Computed values

We ran DFT (PBE) on orthorhombic GaAuSr2Si2 (space group Imm2) and found that its unit cell volume (Z = 2) is 297.7 Å³.
When SbGa3N2AsP (space group Cm) is calculated with MACE-MPA-0 (machine-learned potential), the unit cell volume is 287.9 Å³, the number of formula units Z is 2 and the volume per atom is 17.99 Å³.
We ran r²SCAN+rVV10 on monoclinic PaTl3I2Cl6 (space group C2/m) and found that its unit cell volume is 859.4 Å³ and its number of atoms in the cell is 24.
When Zn2Ge5N8 (space group P21/m) is calculated with r2SCAN meta-GGA, the unit cell volume (30 atoms) is 351.0 Å³.
When PoO2 (space group Fm-3m) is calculated with HSE06 hybrid DFT, the unit cell volume (12 atoms) is 159.6 Å³ and the volume per atom is 13.30 Å³.
We ran r²SCAN+rVV10 on C18H14BrNO2 (space group P-1) and found that its unit cell volume is 719.3 Å³ and its number of atoms in the cell is 72.
When hexagonal CuDyGe (space group P6_3mc) is calculated with HSE06 hybrid DFT, the unit cell volume is 113.3 Å³ and the number of formula units Z is 2.
When half-Heusler LiZnAs (space group F-43m) is calculated with r2SCAN meta-GGA, the unit cell volume is 201.2 Å³, the number of atoms in the cell is 12 and the volume per atom is 16.77 Å³.
We ran r2SCAN meta-GGA on orthorhombic PtSr3Ba2 (space group Immm) and found that its unit cell volume is 609.1 Å³, its number of atoms in the cell is 12 and its volume per atom is 50.76 Å³.
When Cu2HgGeSeS3 (space group Cm) is calculated with r2SCAN meta-GGA, the unit cell volume is 330.9 Å³ and the number of formula units Z is 2.
When KHg3F7 (space group C2/m) is calculated with r2SCAN meta-GGA, the unit cell volume (22 atoms) is 354.4 Å³ and the volume per atom is 16.11 Å³.
We ran rSCAN on NaLaZr2O6 (space group Fm-3m) and found that its unit cell volume is 557.2 Å³ and its number of atoms in the cell is 40.
We ran MACE-MPA-0 (machine-learned potential) on Si2N2O (space group Cmc21) and found that its unit cell volume is 243.9 Å³ and its number of atoms in the cell is 20.
When monoclinic AgPd2Sc2 (space group C2/c) is calculated with r2SCAN meta-GGA, the unit cell volume is 362.6 Å³, the number of formula units Z is 4 and the volume per atom is 18.13 Å³.
We ran r2SCAN meta-GGA on tetragonal ThK3F7 (space group P4/mbm) and found that its unit cell volume is 409.0 Å³, its number of atoms in the cell is 22 and its volume per atom is 18.59 Å³.
We ran MACE-MPA-0+D3(BJ) (machine-learned potential) on trigonal ZrSe2O6 (space group P-3m1) and found that its unit cell volume is 144.4 Å³ and its number of atoms in the cell is 9.
When rutile-type magnesium hydride is calculated with r2SCAN meta-GGA, the unit cell volume (6 atoms) is 60.24 Å³.
We ran rev-vdW-DF2 on monoclinic Bi3GaSeTe5 (space group Pm) and found that its unit cell volume is 334.2 Å³ and its number of formula units Z is 1.
When hexagonal SnAt2 (space group P6_3mc) is calculated with rev-vdW-DF2, the unit cell volume is 258.7 Å³ and the number of formula units Z is 2.
When tetragonal LiTiHf (space group P4/nmm) is calculated with DFT (PBEsol), the unit cell volume is 113.5 Å³, the number of atoms in the cell is 6 and the volume per atom is 18.91 Å³.
When tetragonal PtTe (space group P4/nmm) is calculated with r²SCAN+rVV10, the unit cell volume is 89.96 Å³ and the number of formula units Z is 2.
When orthorhombic RhCdRbF6 (space group Imma) is calculated with r2SCAN meta-GGA, the unit cell volume is 614.5 Å³ and the number of formula units Z is 4.
We ran r2SCAN meta-GGA on tetragonal YLa2Mg (space group I-4m2) and found that its unit cell volume is 260.4 Å³ and its number of formula units Z is 2.
When tetragonal SnTiCa2O6 (space group I4/m) is calculated with DFT (PBE), the unit cell volume is 244.6 Å³ and the number of atoms in the cell is 20.
We ran HISS on orthorhombic In4AsBi3 (space group Pmm2) and found that its unit cell volume is 278.9 Å³, its number of atoms in the cell is 8 and its volume per atom is 34.87 Å³.
We ran HSE06 hybrid DFT on cubic NaKRbAs (space group F-43m) and found that its unit cell volume (16 atoms) is 486.3 Å³.
When tetragonal Sn2Sc2Ca (space group P4mm) is calculated with PET-OMAD-S (machine-learned potential), the unit cell volume is 168.2 Å³ and the number of formula units Z is 1.
When trigonal Cd2BeSSe2 (space group P3m1) is calculated with DFT (PBEsol), the unit cell volume (6 atoms) is 112.5 Å³ and the volume per atom is 18.75 Å³.
When monoclinic YYbI5 (space group C2/m) is calculated with r²SCAN+rVV10, the unit cell volume is 1142 Å³ and the number of formula units Z is 4.
We ran CHGNet 0.3.0 (machine-learned potential) on thortveitite-type copper pyroarsenate and found that its unit cell volume (22 atoms) is 292.2 Å³ and its volume per atom is 13.28 Å³.
When hexagonal Mo3RbTe3 (space group P6_3/m) is calculated with r²SCAN+rVV10, the unit cell volume (Z = 2) is 386.0 Å³.
We ran PBE0 on cubic strontium hexafluorotitanate (SrTiF6) (space group Fm-3m) and found that its unit cell volume is 630.4 Å³ and its number of atoms in the cell is 32.